Simulation summary

Within r2SCAN+U, Ni(O2)F in C2221 is found to have an isochoric heat capacity (50 K) of 11.2 J/(mol K), an isochoric heat capacity (100 K) of 32.0 J/(mol K), an isochoric heat capacity (200 K) of 61.2 J/(mol K), an isochoric heat capacity (298 K) of 76.0 J/(mol K), an isochoric heat capacity (600 K) of 91.6 J/(mol K) and an isochoric heat capacity (1000 K) of 96.4 J/(mol K).
Within r2SCAN, LaAu2Ge2 in I4/mmm is found to have an energy above hull of 0.0 meV/atom, a cohesive energy of 4.35 eV/atom, a states at Fermi level of 0.27 per eV per atom, an unenhanced Sommerfeld coefficient of 3.20 mJ/(mol K²), a density of 10.75 g/cm³ and a formation energy with spin-orbit coupling of -0.655 eV/atom.
Within r2SCAN, orthorhombic BaIr5Si3 in Cmcm is found to have an energy above hull of 87 meV/atom, a cohesive energy of 6.37 eV/atom, a states at Fermi level of 0.59 per eV per atom, an unenhanced Sommerfeld coefficient of 12.51 mJ/(mol K²), a density of 12.78 g/cm³ and a formation energy with spin-orbit coupling of -0.622 eV/atom.
La2Ag2Ga in C2/m was studied in r2SCAN, where its energy above hull equals 64 meV/atom, its cohesive energy equals 3.68 eV/atom, its states at Fermi level equals 0.87 per eV per atom, its unenhanced Sommerfeld coefficient equals 10.25 mJ/(mol K²) and its density equals 7.18 g/cm³.
TaNbAu10 in C2/m was studied in PBEsol+DMFT, where its electronic heat capacity coefficient γ equals 32.96 mJ/(mol K²).
SrRhBN in P4/nmm was studied in r2SCAN, where its energy above hull equals 28 meV/atom, its cohesive energy equals 5.48 eV/atom, its states at Fermi level equals 0.28 per eV per atom, its unenhanced Sommerfeld coefficient equals 2.60 mJ/(mol K²) and its density equals 6.28 g/cm³.
WNi4Ru in Cmmm was studied in r2SCAN, where its energy above hull equals 63 meV/atom, its cohesive energy equals 5.47 eV/atom, its states at Fermi level equals 0.92 per eV per atom, its unenhanced Sommerfeld coefficient equals 13.08 mJ/(mol K²), its density equals 12.17 g/cm³ and its formation energy with spin-orbit coupling equals 0.015 eV/atom.
hexagonal LaPdTl in P-62m was studied in r2SCAN, where its energy above hull equals 0.0 meV/atom, its cohesive energy equals 4.12 eV/atom, its states at Fermi level equals 0.71 per eV per atom, its unenhanced Sommerfeld coefficient equals 5.04 mJ/(mol K²), its density equals 10.11 g/cm³ and its formation energy with spin-orbit coupling equals -0.779 eV/atom.
Within r2SCAN, orthorhombic YbAuSi in Imm2 is found to have an energy above hull of 0.0 meV/atom, a cohesive energy of 4.19 eV/atom, a states at Fermi level of 0.52 per eV per atom, an unenhanced Sommerfeld coefficient of 3.69 mJ/(mol K²), a density of 11.29 g/cm³ and a formation energy with spin-orbit coupling of -0.848 eV/atom.
Within r2SCAN, monoclinic La2RuAgGa in P2_1/m is found to have an energy above hull of 93 meV/atom, a cohesive energy of 4.37 eV/atom, a states at Fermi level of 0.60 per eV per atom, an unenhanced Sommerfeld coefficient of 7.05 mJ/(mol K²) and a density of 7.49 g/cm³.
Within r2SCAN, Ca3Ga2 in Immm is found to have an energy above hull of 21 meV/atom, a cohesive energy of 2.83 eV/atom, a states at Fermi level of 0.43 per eV per atom, an unenhanced Sommerfeld coefficient of 5.10 mJ/(mol K²) and a density of 3.18 g/cm³.
Mn4RhS8 in C2/m was studied in r2SCAN, where its energy above hull equals 44 meV/atom, its cohesive energy equals 4.03 eV/atom, its states at Fermi level equals 0.10 per eV per atom, its unenhanced Sommerfeld coefficient equals 3.1 mJ/(mol K²) and its density equals 4.22 g/cm³.
SrGa3Sn in Imm2 was studied in r2SCAN, where its energy above hull equals 58 meV/atom, its cohesive energy equals 3.11 eV/atom, its states at Fermi level equals 0.24 per eV per atom, its unenhanced Sommerfeld coefficient equals 2.80 mJ/(mol K²), its density equals 5.80 g/cm³ and its formation energy with spin-orbit coupling equals -0.392 eV/atom.
Within PBEsol+DMFT, Heusler VNi2Sn in Fm-3m is found to have an electronic heat capacity coefficient γ of 18.664 mJ/(mol K²).
Within PBEsol+DMFT, CoCuO3 in R-3 is found to have an electronic heat capacity coefficient γ of 28.455 mJ/(mol K²).
Within r2SCAN, Hf2TiPd2Al5 in P4/mbm is found to have an energy above hull of 90 meV/atom, a cohesive energy of 4.96 eV/atom, a states at Fermi level of 0.44 per eV per atom, an unenhanced Sommerfeld coefficient of 10.4 mJ/(mol K²), a density of 7.44 g/cm³ and a formation energy with spin-orbit coupling of -0.599 eV/atom.
hexagonal Mn3SbTe3 in P6_3/m was studied in r2SCAN+rVV10, where its vibrational entropy (50 K) equals 49.7 J/(mol K), its vibrational entropy (100 K) equals 125.3 J/(mol K), its vibrational entropy (200 K) equals 230.3 J/(mol K), its vibrational entropy (298 K) equals 296.1 J/(mol K), its vibrational entropy (600 K) equals 416.5 J/(mol K) and its vibrational entropy (1000 K) equals 505.4 J/(mol K).
Within r2SCAN, tetragonal MnNi15Zn4 in P4/mmm is found to have an energy above hull of 19 meV/atom, a cohesive energy of 4.07 eV/atom, a states at Fermi level of 0.65 per eV per atom, an unenhanced Sommerfeld coefficient of 30.6 mJ/(mol K²) and a density of 9.01 g/cm³.
Within PBEsol+DMFT, a (110)-oriented tetragonal Rh8Co surface in I4/mmm (slab thickness = 11.3 Å) (remark: not the ground state) is found to have an electronic heat capacity coefficient γ of 48.519 mJ/(mol K²).
Within r2SCAN, LuCo2Ge2 in I4/mmm is found to have an energy above hull of 0.0 meV/atom, a cohesive energy of 4.81 eV/atom, a states at Fermi level of 0.35 per eV per atom, an unenhanced Sommerfeld coefficient of 4.10 mJ/(mol K²) and a density of 9.61 g/cm³.
triclinic CaNbO4 in P-1 was studied in r2SCAN, where its vibrational entropy (50 K) equals 6.6 J/(mol K), its vibrational entropy (100 K) equals 27.0 J/(mol K), its vibrational entropy (200 K) equals 73.8 J/(mol K), its vibrational entropy (298 K) equals 114.6 J/(mol K), its vibrational entropy (600 K) equals 202.8 J/(mol K) and its vibrational entropy (1000 K) equals 275.4 J/(mol K).
Within r2SCAN, CaNiSn3 in Cmmm is found to have an energy above hull of 0.0 meV/atom, a cohesive energy of 3.72 eV/atom, a states at Fermi level of 0.32 per eV per atom, an unenhanced Sommerfeld coefficient of 3.75 mJ/(mol K²), a density of 6.31 g/cm³ and a formation energy with spin-orbit coupling of -0.414 eV/atom.
Ca3Rh4P4 in Immm was studied in r2SCAN, where its energy above hull equals 9 meV/atom, its cohesive energy equals 4.91 eV/atom, its states at Fermi level equals 0.39 per eV per atom, its unenhanced Sommerfeld coefficient equals 10.1 mJ/(mol K²) and its density equals 5.71 g/cm³.
Within r2SCAN, monoclinic WMoNiP3 in C2/m is found to have an energy above hull of 66 meV/atom, a cohesive energy of 5.24 eV/atom, a states at Fermi level of 0.41 per eV per atom, an unenhanced Sommerfeld coefficient of 5.82 mJ/(mol K²), a density of 8.52 g/cm³ and a formation energy with spin-orbit coupling of -0.499 eV/atom.